KC2N5H4O6 (space group P1, triclinic) by rVV10 => unit cell volume 204.0 Å³, number of atoms in the cell 18
chalcopyrite copper aluminum diselenide by DFT-PBEsol => unit cell volume (Z = 4) 341.4 Å³, volume per atom 21.33 Å³
Rb2RaCd2O4 (space group C2/m, monoclinic) by DFT (r2SCAN) => unit cell volume (Z = 2) 392.6 Å³
Ba2Cd2OS3 (space group Pmc2_1, orthorhombic) by DFT (r2SCAN) => unit cell volume 396.6 Å³, number of atoms in the cell 16
Ti2W3Cu (space group C2, monoclinic) by PET-OMAD-S (machine-learned potential) => unit cell volume 183.1 Å³, number of formula units Z 2
LiBa2(BO3)F2 (space group Pmc2_1, orthorhombic) by DFT (r2SCAN) => unit cell volume (Z = 2) 248.8 Å³
Sr3Zn3Bi2AsH3 (space group R3, rhombohedral) by DFT (LDA) => unit cell volume (hexagonal axes, 36 atoms) 708.4 Å³
AgGa2AsTe2 (space group I-4m2, tetragonal) by SevenNet-0 (machine-learned potential) => unit cell volume (12 atoms) 346.7 Å³
K2NaMnBr6 (space group P2_1/c, monoclinic) by r2SCAN+U => unit cell volume 613.2 Å³, number of atoms in the cell 20, volume per atom 30.66 Å³
Pa2C2O (space group P-3m1, trigonal) by DFT (r2SCAN) => unit cell volume (5 atoms) 73.85 Å³
ordered Cd0.5Zn0.5Te0.5Se0.5 (space group R3m, rhombohedral) by MACE-MPA-0+D3(BJ) (machine-learned potential) => unit cell volume (hexagonal axes, 12 atoms) 344.1 Å³, volume per atom 28.67 Å³
HfTi3C3N (space group Pm, monoclinic) by DFT (r2SCAN) => unit cell volume 169.0 Å³, number of formula units Z 2, volume per atom 10.56 Å³
zirconium tungstate (space group C2/m, monoclinic) by DFT-PBEsol (remark: doubtful) => unit cell volume 373.6 Å³, number of formula units Z 2
InGa3N2As2 (space group R3m, rhombohedral) by PET-MAD-S 1.6 (machine-learned potential) => unit cell volume (hexagonal axes) 427.1 Å³, number of formula units Z 3, volume per atom 17.79 Å³
Na2Ir(OH)6 (space group P-1, triclinic) by r2SCAN+rVV10 => unit cell volume (15 atoms) 129.3 Å³
PdCuZn4 (space group C2/m) by hybrid DFT (HSE06) => unit cell volume (12 atoms) 168.1 Å³, volume per atom 14.01 Å³
Fe5Sn (space group Cmmm, orthorhombic) by DFT (r2SCAN) => unit cell volume 158.0 Å³, number of atoms in the cell 12
InGaBi2 (space group P3m1, trigonal) by PET-OMAD-S (machine-learned potential) => unit cell volume 139.1 Å³, number of formula units Z 1, volume per atom 34.78 Å³
CdI2-type manganese(II) iodide by DFT (LDA) => unit cell volume (3 atoms) 90.18 Å³
Ba3HfTi2O9 (space group P-3m1, trigonal) by LDA+U => unit cell volume (Z = 1) 192.3 Å³, volume per atom 12.82 Å³
ordered Zr0.5Ti0.5N (space group P-6m2, hexagonal) by DFT (LDA) => unit cell volume 41.15 Å³, number of atoms in the cell 4
ScIn3N4 (space group P-43m, cubic) by MS2 => unit cell volume 122.0 Å³, number of formula units Z 1
C22H22N4NiO4 (space group P-1) by r2SCAN+rVV10 => unit cell volume 514.1 Å³, number of formula units Z 1
Cr4Rh4Ni5 (space group I4/m, tetragonal) by DFT-PBEsol => unit cell volume 303.7 Å³, number of formula units Z 2